formula; space group; method; result
Pt2Y3Si3; Cmcm, no. 63; r2SCAN meta-GGA; "Y 4d orbital occupancy per atom 2.1; yttrium 4d band centre (filled states only, Fermi level at zero) -2.83 eV; Pt 5d orbital occupancy per atom 8.9; platinum 5d band centre (filled states only, Fermi level at zero) -4.09 eV; Si 3p orbital occupancy per atom 3.0; silicon 3p band centre (filled states only, Fermi level at zero) -3.21 eV"
barium oxychloride (Ba4OCl6); P63mc, no. 186; r2SCAN+rVV10; "Ba 5p orbital occupancy per atom 6.0; band center ε_5p − E_VBM of occupied Ba states -10.84 eV; O 2p orbital occupancy per atom 5.5; band center ε_2p − E_VBM of occupied O states -0.14 eV; Cl 3p orbital occupancy per atom 5.8; band center ε_3p − E_VBM of occupied Cl states -1.97 eV"
Ga4IrRh2Ba; R-3m, no. 166; r2SCAN meta-GGA; "Ga 4s orbital occupancy per atom 1.1; gallium 4s band centre (filled states only, Fermi level at zero) -6.84 eV; Ga 4p orbital occupancy per atom 2.2; gallium 4p band centre (filled states only, Fermi level at zero) -3.55 eV"
BiPd3; I4/mmm, no. 139; r2SCAN meta-GGA; "Pd 4d orbital occupancy per atom 9.4; palladium 4d band centre (filled states only, Fermi level at zero) -2.68 eV; Bi 6s orbital occupancy per atom 1.7; bismuth 6s band centre (filled states only, Fermi level at zero) -11.23 eV; Bi 6p orbital occupancy per atom 3.0; bismuth 6p band centre (filled states only, Fermi level at zero) -4.34 eV"
Al2SnBr8; C2/m; r2SCAN+rVV10; "Al 3p orbital occupancy per atom 1.6; Sn 5s orbital occupancy per atom 2.0; band center ε_5s − E_VBM of occupied Sn states -4.77 eV; Sn 5p orbital occupancy per atom 1.4; Br 4p orbital occupancy per atom 5.3; band center ε_4p − E_VBM of occupied Br states -2.07 eV"
K2AuAlCl6; C2; r2SCAN+rVV10; "K 3p orbital occupancy per atom 6.0; band center ε_3p − E_VBM of occupied K states -11.93 eV; Au 5d orbital occupancy per atom 9.6; band center ε_5d − E_VBM of occupied Au states -1.48 eV; Al 3p orbital occupancy per atom 1.5; Cl 3p orbital occupancy per atom 5.5"
Ca2InGa3Al4; P-4m2; r2SCAN meta-GGA; "In 5s orbital occupancy per atom 1.0; indium 5s band centre (filled states only, Fermi level at zero) -6.30 eV; In 5p orbital occupancy per atom 2.3; indium 5p band centre (filled states only, Fermi level at zero) -3.78 eV; Ga 4s orbital occupancy per atom 1.1; gallium 4s band centre (filled states only, Fermi level at zero) -7.00 eV"
V2W; Fd-3m; r2SCAN meta-GGA; "V 3d orbital occupancy per atom 4.0; vanadium 3d band centre (filled states only, Fermi level at zero) -1.90 eV; W 5d orbital occupancy per atom 4.9; tungsten 5d band centre (filled states only, Fermi level at zero) -2.44 eV"